{"formula": "Ta2Ti5WMo4", "sg": "I4/mmm, no. 139", "xc": "HSE06", "cell volume V [Å³]": 388.0, "number of formula units Z": 2}